First-principles data

Crystal & Space group & Method & Result \\
\hline
orthorhombic Pb$_2$CaTe$_3$ & Immm, no. 71 & DFT-HSE06 & unit cell volume 408.8 Å³; number of formula units Z 2 \\
monoclinic Ga$_8$Te$_3$Se$_3$S$_2$ & Pm, no. 6 & PET-OMAD-S+D3(BJ) (machine-learned potential) & unit cell volume 385.3 Å³; number of formula units Z 1 \\
Y6UO12 & R-3 & DFT-r2SCAN & unit cell volume (hexagonal axes, 57 atoms) 802.6 Å³ \\
K2MgBr4 & Cmmm & r2SCAN+rVV10 & unit cell volume (Z = 2) 505.0 Å³ \\
rhombohedral Ni$_4$GeSi$_3$ & R3, no. 146 & MACE-MPA-0 (machine-learned potential) & unit cell volume (hexagonal axes) 279.7 Å³; number of formula units Z 3 \\
orthorhombic GaInTe$_2$H$_2$ & Pmm2, no. 25 & DFT-PBEsol & unit cell volume 113.4 Å³; number of atoms in the cell 6 \\
Ti$_6$Ru$_4$CuRh & I4/mmm, tetragonal & SOGGA & unit cell volume 337.4 Å³; number of atoms in the cell 24; volume per atom 14.06 Å³ \\
Ni2BiBr & P-4m2 & DFT-PBEsol & unit cell volume (4 atoms) 83.73 Å³ \\